hexagonal Mg3PdCu2In3 (P-62m) by r2SCAN → energy above hull (E_hull) 65 meV per atom, cohesive energy per atom 2.90 eV per atom, DOS at the Fermi level 0.32 per eV per atom, bare Sommerfeld coefficient 6.75 mJ/(mol K²), density 6.61 g/cm^3
hexagonal Hf3NiPt2Zn3 (P-62m) by r2SCAN → energy above hull (E_hull) 23 meV per atom, cohesive energy per atom 5.12 eV per atom, DOS at the Fermi level 0.56 per eV per atom, bare Sommerfeld coefficient 11.79 mJ/(mol K²), density 13.27 g/cm^3, formation energy with SOC -0.731 eV per atom